First-principles data

Q: What does DFT-PBE give for Co2Ni2SnSi7 in Fmm2?
A: The unit cell volume is 671.2 Å³ and the number of formula units Z is 4.

Task: estimate the DFT (r2SCAN) result for PtAgC in P3m1.
Answer: unit cell volume (Z = 1) 45.75 Å³ and volume per atom 15.25 Å³

Q: What does PET-OMat-S (machine-learned potential) give for Mg6AuAg in P4/mmm?
A: The unit cell volume is 158.6 Å³, the number of formula units Z is 1 and the volume per atom is 19.82 Å³.

Task: estimate the GFN1-xTB (tight binding) result for PbGeSi8 in Cm.
Answer: unit cell volume (20 atoms) 477.5 Å³

Q: What does SevenNet-0 (machine-learned potential) give for kieserite-type H2FeSO5 (remark: not the ground state)?
A: The unit cell volume is 386.0 Å³ and the number of atoms in the cell is 36.

Q: What does DFT-PBEsol give for Mg3Rh3In in R-3m?
A: The unit cell volume (hexagonal axes) is 356.6 Å³, the number of atoms in the cell is 21 and the volume per atom is 16.98 Å³.

Task: estimate the MACE-MPA-0 (machine-learned potential) result for Ca2SnGeO6 in I4/m.
Answer: unit cell volume 237.2 Å³ and number of formula units Z 2

Task: estimate the DFT-PBEsol result for Pb2Cd2Sn4Te7S in Cm.
Answer: unit cell volume 963.1 Å³ and number of formula units Z 2